{"compound": "tetragonal lead titanium oxide", "system": "positive charge carriers (holes)", "method": "r2SCAN + SOC", "maximum S²σ/τ at 300 K [×10¹⁰ W/(m K² s)]": 6.8, "maximum S²σ/τ at 600 K [×10¹⁰ W/(m K² s)]": 19, "maximum S²σ/τ at 900 K [×10¹⁰ W/(m K² s)]": 34}
{"compound": "rhombohedral Ag4 Bi3 In1 S8", "space_group": "R-3m", "system": "n-type conduction", "method": "HSE06 + SOC", "peak thermoelectric power factor per relaxation time at 600 K for a thermopower magnitude of 100 μV/K or more [×10¹⁰ W/(m K² s)]": 3.9}